Calculated properties

crystal & space group & functional & result \\
\hline
tetragonal AuSn$_{5}$Se$_{4}$ & I4/mmm & r²SCAN+rVV10 & electrons per atom (filled shells, Au 5d) 9.6; band centre from the Fermi level (filled shells, Au 5d) -4.87 eV; electrons per atom (filled shells, Sn 5s) 1.8; band centre from the Fermi level (filled shells, Sn 5s) -6.53 eV; electrons per atom (filled shells, Sn 5p) 1.9; electrons per atom (filled shells, Se 4p) 4.5 \\
hexagonal WN(10-10)/orthorhombic GeF$_{2}$(011) stack & - & r²SCAN+rVV10 & shortest distance across 2.78 Å; interface dipole -0.20 eV \\